Calculated properties

Formula & Space group & Theory & Isochoric heat capacity (50 K) [J/(mol K)] & Isochoric heat capacity (100 K) [J/(mol K)] & Isochoric heat capacity (200 K) [J/(mol K)] & Isochoric heat capacity (298 K) [J/(mol K)] & Isochoric heat capacity (600 K) [J/(mol K)] & Isochoric heat capacity (1000 K) [J/(mol K)] & experimental value \\
\hline
BeSO4 & I-4 & r2SCAN & 10.2 & 28.8 & 59.4 & 83.4 & 122.4 & 138.0 & heat capacity 85.8 J/(mol K) (α, tetragonal) \\
Ba2MnScTe5 & Cmc21 & r2SCAN+rVV10 & 122.4 & 183.6 & 212.4 & 218.7 & 223.2 & 224.1 & - \\